| compound | space group | functional | result |
|---|---|---|---|
| gallium aluminum indium oxide (GaAl2InO6) | #146 | DFT-PBEsol | unit-cell volume (hexagonal axes, 30 atoms) 294.7 Å³ |
| silver tin antimonide (AgSn2Sb) | #74 | DFT-PBEsol | unit-cell volume 817.3 Å³; number of atoms in the cell 32 |
| zirconium titanium nitride (Zr3TiN4) | #166 | DFT-PBEsol | unit-cell volume (hexagonal axes, 24 atoms) 268.3 Å³ |
| tungsten molybdenum nitride (WMo2N6) | #63 | r²SCAN+rVV10 | unit-cell volume 338.8 Å³; number of formula units Z 4 |
| Rb2TlAs | Amm2 | DFT-r2SCAN | unit-cell volume (8 atoms) 320.3 Å³ |
| scandium indium gallium nitride (ScInGa2N4) | #156 | PET-OMat-S (machine-learned potential) | unit-cell volume 108.5 Å³; number of atoms in the cell 8; volume per atom 13.56 Å³ |
| bismuth iron aluminum oxide (Bi2FeAlO6) | #146 | r²SCAN+U | unit-cell volume (hexagonal axes, 30 atoms) 356.4 Å³ |
| thallium mercury telluride (Tl2Hg3Te4) | #15 | PBE0 | unit-cell volume (Z = 4) 1251 Å³; volume per atom 34.76 Å³ |
| strontium yttrium oxide (Sr3Y4O9) | #146 | r²SCAN+rVV10 | unit-cell volume (hexagonal axes, 48 atoms) 768.0 Å³ |
| BaVS3 | Cmc21 | r²SCAN+rVV10 | unit-cell volume 448.0 Å³; number of atoms in the cell 20 |
| lithium gallium tungsten oxide (LiGaW2O8) | #13 | DFT-PBEsol | unit-cell volume (24 atoms) 257.5 Å³ |
| rutile GeO2 | P42/mnm | r²SCANh | unit-cell volume (Z = 2) 55.14 Å³ |
| rhombohedral CsGeI3 | - | revPBE+D3 | unit-cell volume (hexagonal axes, Z = 3) 634.9 Å³; volume per atom 42.33 Å³ |
| CsRbZnFeH6 | #156 | DFT-r2SCAN | unit-cell volume (10 atoms) 147.8 Å³; volume per atom 14.78 Å³ |
| chalcopyrite CuAlSe2 | I-42d | PET-OMAD-S (machine-learned potential) | unit-cell volume (16 atoms) 340.7 Å³ |
| LiHgSeH | R-3m | PET-OMat-S (machine-learned potential) | unit-cell volume (hexagonal axes) 453.9 Å³; number of atoms in the cell 24; volume per atom 18.91 Å³ |